DFT results

Task: estimate the r²SCAN+rVV10 result for a-C (mass density 2.3 g cm⁻³) (remark: a learned potential made the glass).
Answer: harmonic vibrational heat capacity per unit mass at 500 K 1.27 J g⁻¹ K⁻¹ and harmonic vibrational heat capacity per unit mass at 600 K 1.44 J g⁻¹ K⁻¹

Task: estimate the r²SCAN+rVV10 result for amorphous 46.8SnO2-31.9ZnO-14.9SiO2-6.4In2O3 (mol%) (remark: a learned potential made the glass).
Answer: harmonic vibrational heat capacity per unit mass at 500 K 0.503 J g⁻¹ K⁻¹ and harmonic vibrational heat capacity per unit mass at 600 K 0.521 J g⁻¹ K⁻¹